crystal; space group; case; theory; remark; result; experiment
monoclinic VB₃; C2/m; Ga substitutional on B (4-fold site), 1 in 18; r2SCAN; doubtful; mean dopant–neighbour distance over the 4 closest atoms 2.052 Å; -
tetragonal VNi₄Al₅; P4/mmm; -; r2SCAN; -; "main component Vzz of the EFG tensor at V 1.18 ×10²¹ V/m²; vanadium electric field gradient (EFG) asymmetry parameter 0.00; V NQCC (absolute value) 1.48 MHz; highest zero-field quadrupole resonance frequency of the V nuclei 0.318 MHz"; -
orthorhombic CaAg₂In₃; Immm; -; r2SCAN; -; mean atomic volume 23.6 Å^3/atom; -
Na3MoO4F; Pnma; -; r2SCAN+rVV10; -; formation energy -2.40 eV/atom; -
C11H21AuCl4N2; Cmc21; -; HSE06; -; theoretical bandgap energy 2.41 eV; -
V3Mo2B6; Cmmm; -; r2SCAN; -; "Im ε_inter at ħω = 0.5 eV 90; Im ε_inter at ħω = 0.75 eV 51; Im ε_inter at ħω = 1 eV 38; Im ε_inter at ħω = 1.25 eV 31; Im ε_inter at ħω = 1.5 eV 24; Im ε_inter at ħω = 2 eV 18"; -
orthorhombic Al₂S₃; Imm2; -; PBE0; -; theoretical direct gap Eg,dir 3.778 eV; Al2S3 (α, P61): band gap 4.1 eV (300 K)
monoclinic Ag₂Au₃In₂; C2/m; -; r2SCAN; -; mean atomic volume 18.7 Å^3/atom; -
cubic InP(110) on monoclinic MgV₂O₆(001); -; -; r2SCAN+rVV10 with HSE06 band edges; -; "valence-band offset (InP minus MgV₂O₆) 2.24 eV; conduction-band offset (InP minus MgV₂O₆) -0.36 eV"; -
monoclinic ScMo₂O₇F; P2/c; electrons; r2SCAN+SOC; -; "thermopower S with 1e+18 carriers/cm³ at 900 K -720 μV/K; thermopower S with 1e+19 carriers/cm³ at 900 K -522 μV/K; thermopower S with 1e+20 carriers/cm³ at 900 K -324 μV/K; thermopower S with 1e+21 carriers/cm³ at 900 K -139 μV/K"; -
C15H13NO7S; P-1; -; r2SCAN+rVV10; -; "convex hull distance ΔE_hull 371 meV/atom; atomization energy per atom 4.93 eV/atom; theoretical density 1.62 g/cc"; -
CsC9; P6/mmm; -; r2SCAN; -; mass of Mg taken up in step 1 relative to initial sample mass 6.7 %; -